Within ab initio molecular dynamics (r²SCAN, at a learned potential's melting point), Ga2MoTi3 in Cmmm is found to have a latent heat of melting from ab initio MD of 200.4 kJ/mol, a volume change on melting of 7.2 %, a solid-phase volume V_s at the calculated T_m (AIMD) of 16.41 A^3/atom, an AIMD liquid density at the calculated melting point of 5.96 g cm⁻³, an average atomic diffusion coefficient in the melt at the calculated melting point (AIMD) of 1.0 10⁻⁵ cm²/s and an electronic DOS at E_F of the melt from ab initio molecular dynamics at the calculated melting temperature of 0.98 per eV and atom.
Ag2LaSi2 in I4/mmm was studied in ab initio molecular dynamics (r²SCAN, at a learned potential's melting point), where its latent heat of melting from ab initio MD equals 167.5 kJ/mol, its volume change on melting equals 10.9 %, its solid-phase volume V_s at the calculated T_m (AIMD) equals 21.38 A^3/atom, its AIMD liquid density at the calculated melting point equals 5.75 g cm⁻³, its average atomic diffusion coefficient in the melt at the calculated melting point (AIMD) equals 3.7 10⁻⁵ cm²/s and its electronic DOS at E_F of the melt from ab initio molecular dynamics at the calculated melting temperature equals 0.45 per eV and atom.
Sn2Rh2Sc in Pmmn was studied in ab initio molecular dynamics (r²SCAN, at a learned potential's melting point), where its latent heat of melting from ab initio MD equals 114.5 kJ/mol, its volume change on melting equals 2.2 %, its solid-phase volume V_s at the calculated T_m (AIMD) equals 20.11 A^3/atom, its AIMD liquid density at the calculated melting point equals 7.89 g cm⁻³, its average atomic diffusion coefficient in the melt at the calculated melting point (AIMD) equals 0.6 10⁻⁵ cm²/s and its electronic DOS at E_F of the melt from ab initio molecular dynamics at the calculated melting temperature equals 0.54 per eV and atom.
Zn11Nd in Pm-3m (temperature: melting, phases: both) was studied in ab initio molecular dynamics (r²SCAN, at a learned potential's melting point), where its latent heat of melting from ab initio MD equals 174 kJ/mol, its volume change on melting equals 6.5 %, its AIMD liquid density at the calculated melting point equals 6.58 g cm⁻³, its average atomic diffusion coefficient in the melt at the calculated melting point (AIMD) equals 1.9 10⁻⁵ cm²/s, its electronic DOS at E_F of the melt from ab initio molecular dynamics at the calculated melting temperature equals 0.34 per eV and atom and its solid-phase volume V_s at the calculated T_m (AIMD) equals 17.06 A^3/atom.